Computed values

DFT-r2SCAN run on zinc blende BeTe finished: dimensionless Fröhlich hole–LO-phonon coupling strength = 0.23, electron Fröhlich coupling constant = 0.22